Simulation summary

* monoclinic TmYb₂(BO₃)₂ (C2/m): r²SCAN total magnetic moment without the Tm 4f contribution 0.00 μB per formula unit